DFT results

When tetragonal BeCdSiO₄ in I4̄, no. 82 (in the unit cell of BeCdGeO₄) is calculated with r2SCAN, the bulk modulus B is 95 GPa.

We ran HSE06 on tetragonal Nb-Ni-Cu compound NbNi₂Cu in I4/mmm, no. 139 and found that its lowest zone-center optical phonon frequency (negative if imaginary) is 160.8 cm⁻¹.

We ran r2SCAN on tetragonal Cs₃Ag₂ZnF₉ (cesium silver zinc fluoride) in P4/mmm, no. 123 and found that its average QTAIM charge of Cs is 0.92 e, its average QTAIM charge of Ag is 1.21 e, its average QTAIM charge of Zn is 1.51 e and its average QTAIM charge of F is -0.74 e.

We ran r2SCAN on InMoO4F in C2/m (at 3 GPa) and found that its volume is 14.9 A^3/atom.

We ran r2SCAN on NaAgZr2F11 in P-1 and found that its electron effective mass m* is 16.00 m_0.

When trigonal Ca₃C₃Se in P3m1, no. 156 is calculated with r2SCAN, the m* of holes parallel to the (001) plane is 2.9 m_0 and the hole effective mass along c is 15 m_0.

We ran r2SCAN on recoil-free γ-ray resonance absorption by antimony-121 in orthorhombic ZrNb₂Sb (zirconium niobium antimonide) in Cmcm, no. 63 and found that its Sb Mössbauer shift δ (w.r.t. InSb) is 2.31 mm/s, its Sb Mössbauer quadrupole coupling constant e²qQ is 0.58 mm/s, its EFG tensor eigenvalue Vzz for Sb is -1.32 ×10²¹ V/m² and its EFG asymmetry (Sb) is 0.89.

We ran r2SCAN on tetragonal SrWO₄ (strontium tungsten oxide) in P4/nbm, no. 125 and found that its Raman shift of the strongest line is 908 cm⁻¹, its area % of the strongest Raman peak is 48, its scattering efficiency of the most intense Raman band is 310 ×10⁻⁹ per cm per sr, its spectrally integrated Raman efficiency (all bands) is 640 ×10⁻⁹ per cm per sr and its average electronic permittivity εel is 3.42.

When the (001) surface of TaVO5 in P4/n (ending in O (out of 5 O) over Ta, 4 O (out of 5 O) and 2 V, from the bulk band edges) is calculated with r2SCAN, the surface IP is 9.24 eV.

When monoclinic BaFe₂F₈ (barium iron fluoride) in C2, no. 5 is calculated with r²SCAN+U shifted to the HSE06 gap, the principal index of refraction at λ = 589 nm with vibration direction 25° from c is 1.57, the refractive index along the b axis at 589 nm is 1.58 and the principal refractive index at 589 nm (16° from a) is 1.60.

When tetragonal Ta-Mn-Ni compound TaMn₂Ni₉ in P4/mmm, no. 123 is calculated with r2SCAN, the d ln M/d ln V is 0.60 and the bulk modulus is 201 GPa.

We ran r2SCAN on tetragonal W-Pd-Cu compound WPd₆Cu in P4/mmm, no. 123 and found that its mean Bader basin volume V_Bader of W is 13.7 Å^3, its mean Bader basin volume V_Bader of Pd is 15.1 Å^3 and its mean Bader basin volume V_Bader of Cu is 11.7 Å^3.